Compound, Space group, Theory, Result
ordered LaTe0.75S0.25, Cmmm, r2SCAN+rVV10, average atomic basin volume of lanthanum from Bader analysis 24.5 Å^3; average atomic basin volume of tellurium from Bader analysis 41.9 Å^3; average atomic basin volume of sulfur from Bader analysis 29.7 Å^3
RbPbInTe3, Cmcm, r2SCAN+rVV10, average atomic basin volume of rubidium from Bader analysis 30.1 Å^3; average atomic basin volume of lead from Bader analysis 26.7 Å^3; average atomic basin volume of indium from Bader analysis 23.3 Å^3; average atomic basin volume of tellurium from Bader analysis 48.3 Å^3
MnFe, Pmma, r2SCAN, average atomic basin volume of manganese from Bader analysis 13.0 Å^3; average atomic basin volume of iron from Bader analysis 13.8 Å^3
Sr2PtGa2, C2/m, r2SCAN, average atomic basin volume of strontium from Bader analysis 21.1 Å^3; average atomic basin volume of platinum from Bader analysis 32.9 Å^3; average atomic basin volume of gallium from Bader analysis 29.5 Å^3
Sc8Hf, I4/mmm, r2SCAN, average atomic basin volume of scandium from Bader analysis 21.0 Å^3; average atomic basin volume of hafnium from Bader analysis 54.4 Å^3
Ba3AgZn, C2/m, r2SCAN, average atomic basin volume of barium from Bader analysis 45.4 Å^3; average atomic basin volume of silver from Bader analysis 47.3 Å^3; average atomic basin volume of zinc from Bader analysis 37.1 Å^3
Sc4SiAsTe2, P2/m, r2SCAN, average atomic basin volume of scandium from Bader analysis 11.8 Å^3; average atomic basin volume of silicon from Bader analysis 31.6 Å^3; average atomic basin volume of arsenic from Bader analysis 31.4 Å^3; average atomic basin volume of tellurium from Bader analysis 36.9 Å^3
RbK(BH4)2, R-3m, r2SCAN, average atomic basin volume of rubidium from Bader analysis 27.9 Å^3; average atomic basin volume of potassium from Bader analysis 21.2 Å^3; average atomic basin volume of boron from Bader analysis 4.2 Å^3; average atomic basin volume of hydrogen from Bader analysis 11.9 Å^3
Ni2Au3Zn4, C2/m, r2SCAN, average atomic basin volume of nickel from Bader analysis 12.3 Å^3; average atomic basin volume of gold from Bader analysis 19.0 Å^3; average atomic basin volume of zinc from Bader analysis 11.4 Å^3
CrBr2 (chromium dibromide), C2/m, r2SCAN+U+rVV10, average atomic basin volume of chromium from Bader analysis 12.7 Å^3; average atomic basin volume of bromine from Bader analysis 33.7 Å^3
Sr2CuTeS5, Cmc21, r2SCAN, average atomic basin volume of strontium from Bader analysis 18.5 Å^3; average atomic basin volume of copper from Bader analysis 13.9 Å^3; average atomic basin volume of tellurium from Bader analysis 20.9 Å^3; average atomic basin volume of sulfur from Bader analysis 27.7 Å^3
Ti4ZnC2, Cmcm, r2SCAN, average atomic basin volume of titanium from Bader analysis 10.3 Å^3; average atomic basin volume of zinc from Bader analysis 21.4 Å^3; average atomic basin volume of carbon from Bader analysis 13.9 Å^3
NiCu5Al6, Cmmm, r2SCAN, average atomic basin volume of nickel from Bader analysis 19.1 Å^3; average atomic basin volume of copper from Bader analysis 17.8 Å^3; average atomic basin volume of aluminum from Bader analysis 7.3 Å^3
LiTlGeF6, P312, r2SCAN, average atomic basin volume of lithium from Bader analysis 3.0 Å^3; average atomic basin volume of thallium from Bader analysis 31.9 Å^3; average atomic basin volume of germanium from Bader analysis 5.5 Å^3; average atomic basin volume of fluorine from Bader analysis 15.3 Å^3
Nd2CoMnO6, P21/c, r2SCAN+U, average atomic basin volume of neodymium from Bader analysis 15.6 Å^3; average atomic basin volume of cobalt from Bader analysis 8.3 Å^3; average atomic basin volume of manganese from Bader analysis 6.6 Å^3; average atomic basin volume of oxygen from Bader analysis 11.6 Å^3
ScMn6Ga6, Imm2, r2SCAN, average atomic basin volume of scandium from Bader analysis 11.9 Å^3; average atomic basin volume of manganese from Bader analysis 13.4 Å^3; average atomic basin volume of gallium from Bader analysis 17.6 Å^3